{"formula": "NbCl4", "sg": "C2/m", "xc": "r2SCAN+SOC", "remark": "The undoped crystal's own electrons and holes change the coefficient by 10 μV/K or more up to 10¹⁹ per cm³ at 900 K, and the second set's often at heavier doping and lower temperature too. Those values, of which some even have their sign reversed, hang on the gap, and on giving electrons and holes the same relaxation time. r2SCAN usually makes a gap too narrow. HSE06 gives these bands a gap of 2.02 eV; The holes are so heavy that they may hop rather than move in bands, which the calculation assumes", "intrinsic conductivity normalised by the scattering time τ along the axis of highest σ at 900 K [×10¹⁸ per Ω m s]": 0.0072, "undoped electrical conductivity over relaxation time along the second principal axis at 900 K [×10¹⁸ per Ω m s]": 0.0048, "lowest principal conductivity over scattering time at 900 K without doping [×10¹⁸ per Ω m s]": 0.0025}
{"formula": "Cu3POSe3", "sg": "Cm, #8", "xc": "HSE06+SOC", "intrinsic conductivity normalised by the scattering time τ along the axis of highest σ at 600 K [×10¹⁸ per Ω m s]": 2.2e-05, "intrinsic conductivity normalised by the scattering time τ along the axis of highest σ at 900 K [×10¹⁸ per Ω m s]": 0.0029, "undoped electrical conductivity over relaxation time along the second principal axis at 600 K [×10¹⁸ per Ω m s]": 9.8e-06, "undoped electrical conductivity over relaxation time along the second principal axis at 900 K [×10¹⁸ per Ω m s]": 0.0011, "lowest principal conductivity over scattering time at 600 K without doping [×10¹⁸ per Ω m s]": 7.8e-06, "lowest principal conductivity over scattering time at 900 K without doping [×10¹⁸ per Ω m s]": 0.00092}
{"formula": "tetragonal thallium indium telluride", "sg": "I4/mcm, #140", "xc": "r2SCAN+SOC", "remark": "The undoped crystal's own electrons and holes change the coefficient by 10 μV/K or more up to 10¹⁸ per cm³ at 600 K and up to 10¹⁹ at 900 K, and the second set's often at heavier doping and lower temperature too. Those values hang on the gap, and on giving electrons and holes the same relaxation time. r2SCAN usually makes a gap too narrow. HSE06 gives these bands a gap of 0.84 eV", "ratio of electrical conductivity to relaxation time at room temperature without doping [×10¹⁸ per Ω m s]": 7.5e-06, "ratio of electrical conductivity to relaxation time at 600 K without doping [×10¹⁸ per Ω m s]": 0.011, "ratio of electrical conductivity to relaxation time at 900 K without doping [×10¹⁸ per Ω m s]": 0.16}
{"formula": "HoIrSi3", "sg": "I4mm, #107", "xc": "HSE06", "undoped electrical conductivity over relaxation time along the a axis at room temperature [×10¹⁸ per Ω m s]": 410, "undoped electrical conductivity over relaxation time along the a axis at 600 K [×10¹⁸ per Ω m s]": 410, "undoped electrical conductivity over relaxation time along the a axis at 900 K [×10¹⁸ per Ω m s]": 410, "intrinsic c-axis conductivity per unit relaxation time (σ_c/τ) at room temperature [×10¹⁸ per Ω m s]": 420, "intrinsic c-axis conductivity per unit relaxation time (σ_c/τ) at T = 600 K [×10¹⁸ per Ω m s]": 410, "intrinsic c-axis conductivity per unit relaxation time (σ_c/τ) at T = 900 K [×10¹⁸ per Ω m s]": 410}
{"formula": "Nb2FePdSn2", "sg": "I-42d, #122", "xc": "HSE06+SOC", "undoped electrical conductivity over relaxation time along the a axis at 600 K [×10¹⁸ per Ω m s]": 0.0052, "undoped electrical conductivity over relaxation time along the a axis at 900 K [×10¹⁸ per Ω m s]": 0.13, "intrinsic c-axis conductivity per unit relaxation time (σ_c/τ) at T = 600 K [×10¹⁸ per Ω m s]": 0.0021, "intrinsic c-axis conductivity per unit relaxation time (σ_c/τ) at T = 900 K [×10¹⁸ per Ω m s]": 0.053}
{"formula": "NdRuAsO", "sg": "P4/nmm, #129", "xc": "r2SCAN+SOC", "remark": "The undoped crystal's own electrons and holes change the coefficient by 10 μV/K or more up to 10²¹ per cm³ at 300 K, up to 10²¹ at 600 K and up to 10²¹ at 900 K, and the second set's often at heavier doping and lower temperature too. Those values hang on the overlap, and on giving electrons and holes the same relaxation time. r2SCAN can close a real gap. In the DFT code and without spin-orbit coupling, HSE06 gives these bands no gap", "undoped electrical conductivity over relaxation time along the a axis at room temperature [×10¹⁸ per Ω m s]": 210, "undoped electrical conductivity over relaxation time along the a axis at 600 K [×10¹⁸ per Ω m s]": 200, "undoped electrical conductivity over relaxation time along the a axis at 900 K [×10¹⁸ per Ω m s]": 200, "intrinsic c-axis conductivity per unit relaxation time (σ_c/τ) at room temperature [×10¹⁸ per Ω m s]": 1.9, "intrinsic c-axis conductivity per unit relaxation time (σ_c/τ) at T = 600 K [×10¹⁸ per Ω m s]": 2.0, "intrinsic c-axis conductivity per unit relaxation time (σ_c/τ) at T = 900 K [×10¹⁸ per Ω m s]": 2.2}
{"formula": "ZnIn2Te2S2", "sg": "P1, #1", "xc": "HSE06+SOC", "intrinsic conductivity normalised by the scattering time τ along the axis of highest σ at 900 K [×10¹⁸ per Ω m s]": 0.00016, "undoped electrical conductivity over relaxation time along the second principal axis at 900 K [×10¹⁸ per Ω m s]": 9.3e-05, "lowest principal conductivity over scattering time at 900 K without doping [×10¹⁸ per Ω m s]": 7e-05}
{"formula": "MgHgSn2P4", "sg": "I-4", "xc": "r2SCAN+SOC", "remark": "The undoped crystal's own electrons and holes change the coefficient by 10 μV/K or more up to 10¹⁸ per cm³ at 900 K, and the second set's often at heavier doping and lower temperature too. Those values hang on the gap, and on giving electrons and holes the same relaxation time. r2SCAN usually makes a gap too narrow. HSE06 gives these bands a gap of 1.33 eV", "ratio of electrical conductivity to relaxation time at 600 K without doping [×10¹⁸ per Ω m s]": 0.00032, "ratio of electrical conductivity to relaxation time at 900 K without doping [×10¹⁸ per Ω m s]": 0.015}
{"formula": "L12 TiPt3", "sg": "Pm-3m", "xc": "r2SCAN+SOC", "remark": "The undoped crystal's own electrons and holes change the coefficient by 10 μV/K or more up to 10²¹ per cm³ at 300 K, up to 10²¹ at 600 K and up to 10²¹ at 900 K, and the second set's often at heavier doping and lower temperature too. Those values, of which some even have their sign reversed, hang on the overlap, and on giving electrons and holes the same relaxation time. HSE06 gives these bands no gap", "ratio of electrical conductivity to relaxation time at room temperature without doping [×10¹⁸ per Ω m s]": 100, "ratio of electrical conductivity to relaxation time at 600 K without doping [×10¹⁸ per Ω m s]": 110, "ratio of electrical conductivity to relaxation time at 900 K without doping [×10¹⁸ per Ω m s]": 110}
{"formula": "Cu2CdGeTeSe3", "sg": "Cm, #8", "xc": "r2SCAN+SOC", "remark": "The undoped crystal's own electrons and holes change the coefficient by 10 μV/K or more up to 10¹⁸ per cm³ at 300 K, up to 10¹⁹ at 600 K and up to 10²⁰ at 900 K, and the second set's often at heavier doping and lower temperature too. Those values, of which some even have their sign reversed, hang on the gap, and on giving electrons and holes the same relaxation time. r2SCAN usually makes a gap too narrow. HSE06 gives these bands a gap of 0.72 eV", "intrinsic conductivity normalised by the scattering time τ along the axis of highest σ at room temperature [×10¹⁸ per Ω m s]": 0.13, "intrinsic conductivity normalised by the scattering time τ along the axis of highest σ at 600 K [×10¹⁸ per Ω m s]": 0.78, "intrinsic conductivity normalised by the scattering time τ along the axis of highest σ at 900 K [×10¹⁸ per Ω m s]": 2.1, "undoped electrical conductivity over relaxation time along the second principal axis at room temperature [×10¹⁸ per Ω m s]": 0.11, "undoped electrical conductivity over relaxation time along the second principal axis at 600 K [×10¹⁸ per Ω m s]": 0.76, "undoped electrical conductivity over relaxation time along the second principal axis at 900 K [×10¹⁸ per Ω m s]": 2.0}
{"formula": "ZnMoN2", "sg": "P63/mmc, #194", "xc": "r2SCAN+SOC", "remark": "The undoped crystal's own electrons and holes change the coefficient by 10 μV/K or more up to 10¹⁹ per cm³ at 600 K and up to 10¹⁹ at 900 K, and the second set's often at heavier doping and lower temperature too. Those values, of which some even have their sign reversed, hang on the gap, and on giving electrons and holes the same relaxation time. r2SCAN usually makes a gap too narrow. HSE06 gives these bands a gap of 0.98 eV", "undoped electrical conductivity over relaxation time along the a axis at room temperature [×10¹⁸ per Ω m s]": 0.00029, "undoped electrical conductivity over relaxation time along the a axis at 600 K [×10¹⁸ per Ω m s]": 0.078, "undoped electrical conductivity over relaxation time along the a axis at 900 K [×10¹⁸ per Ω m s]": 0.64, "intrinsic c-axis conductivity per unit relaxation time (σ_c/τ) at room temperature [×10¹⁸ per Ω m s]": 0.00033, "intrinsic c-axis conductivity per unit relaxation time (σ_c/τ) at T = 600 K [×10¹⁸ per Ω m s]": 0.088, "intrinsic c-axis conductivity per unit relaxation time (σ_c/τ) at T = 900 K [×10¹⁸ per Ω m s]": 0.73}
{"formula": "LiMg2Tl", "sg": "Fm-3m, #225", "xc": "HSE06+SOC", "ratio of electrical conductivity to relaxation time at room temperature without doping [×10¹⁸ per Ω m s]": 310, "ratio of electrical conductivity to relaxation time at 600 K without doping [×10¹⁸ per Ω m s]": 310, "ratio of electrical conductivity to relaxation time at 900 K without doping [×10¹⁸ per Ω m s]": 320}